Computed values

Pb<sub>2</sub>ZnOsO<sub>6</sub> (I4/m); MACE-MPA-0 (machine-learned potential); unit cell volume (20 atoms) 261.0 Å³
cubic perovskite CaTiO<sub>3</sub>; DFT-PBE; volume of the unit cell (5 atoms) 58.40 Å³; volume per atom 11.68 Å³
EuSi2 (I4/mmm); DFT-HSE06; unit cell volume (Z = 2) 156.1 Å³; volume per atom 26.02 Å³
YSeF (P6<sub>3</sub>mc); SCAN; volume of the unit cell (6 atoms) 124.9 Å³; volume per atom 20.82 Å³